With PET-MAD-S 1.6 (machine-learned potential), we obtain for SbAl₃As₄ (space group #215) a cell volume V of 202.3 Å³, a number of formula units Z of 1 and a volume per atom of 25.28 Å³.
With r²SCAN+rVV10, we obtain for Rb₂TlBr₅ (space group #107) a cell volume V (16 atoms) of 613.3 Å³.
With r²SCAN+rVV10, we obtain for BiMoSbSe₅ (space group #1) a cell volume V of 2184 Å³ and a number of formula units Z of 10.
With r²SCAN, we obtain for Pt3Ge2 (space group Cmcm) a cell volume V (20 atoms) of 323.6 Å³.
With r²SCAN, we obtain for Al5Sb3As2 (space group Cm) a cell volume V of 533.4 Å³, a number of formula units Z of 2 and a volume per atom of 26.67 Å³.
With r²SCAN, we obtain for ReRh₂Pt (space group #99) a cell volume V (Z = 2) of 114.5 Å³ and a volume per atom of 14.31 Å³.
With r²SCAN, we obtain for Gd₃AsSe₂ (space group #71) a cell volume V (12 atoms) of 299.6 Å³ and a volume per atom of 24.97 Å³.
With r²SCAN, we obtain for Ca₃MgTe₄ (space group #166) a cell volume V (hexagonal axes, 24 atoms) of 741.1 Å³.
Calculations on Zr6RuSi2 (space group P-62m) with r²SCAN yield a cell volume V of 177.3 Å³ and a number of atoms in the cell of 9.
Calculations on α-anhydrous cadmium sulfate with PET-MAD-S 1.6+D3(BJ) (machine-learned potential) yield a cell volume V (12 atoms) of 144.7 Å³ and a volume per atom of 12.06 Å³.
With revTPSS, we obtain for K₂Ca(CO₃)₂ (space group #166) a cell volume V (hexagonal axes, 33 atoms) of 464.0 Å³.
Calculations on Rh₅RuAl₆ (space group #65) with vdW-DF-C09 yield a cell volume V (24 atoms) of 319.3 Å³.
With PET-OMAD-S (machine-learned potential), we obtain for SnGeSe₂ (space group #227) a cell volume V (64 atoms) of 1522 Å³.
Calculations on Cs₂PbSn (space group #15) with r²SCAN+rVV10 yield a cell volume V of 1537 Å³, a number of formula units Z of 8 and a volume per atom of 48.02 Å³.
With r²SCAN, we obtain for DyRhIn5 (space group P4/mmm) a cell volume V of 159.3 Å³ and a number of atoms in the cell of 7.
Calculations on Ba₂YO₄ (space group #139) with SevenNet-0 (machine-learned potential) yield a cell volume V of 266.5 Å³, a number of formula units Z of 2 and a volume per atom of 19.03 Å³.
With SevenNet-0 (machine-learned potential), we obtain for TaNbIr₆ (space group #187) a cell volume V of 121.5 Å³ and a number of atoms in the cell of 8.
With PET-OMat-S (machine-learned potential), we obtain for Hf₂Li (space group #139) a cell volume V of 124.2 Å³ and a number of formula units Z of 2.
With PET-OMAD-S+D3(BJ) (machine-learned potential), we obtain for Al6Se5S (space group P3m1) a cell volume V of 273.2 Å³ and a number of atoms in the cell of 12.
With GGA-PBEsol, we obtain for LaLuS3 (space group Cmcm) a cell volume V of 454.8 Å³, a number of atoms in the cell of 20 and a volume per atom of 22.74 Å³.
With r²SCAN, we obtain for Yb2CdGe2 (space group P4/mbm) a cell volume V (10 atoms) of 224.8 Å³.
With TM, we obtain for rutile titanium(IV) oxide (space group #136) a cell volume V (6 atoms) of 63.32 Å³.
With PET-OMAD-S (machine-learned potential), we obtain for SnPb3S4 (space group Pm-3m) a cell volume V (8 atoms) of 201.8 Å³ and a volume per atom of 25.22 Å³.
Calculations on Ca₄RhAl₃ (space group #25) with GGA-PBEsol yield a cell volume V (8 atoms) of 206.3 Å³.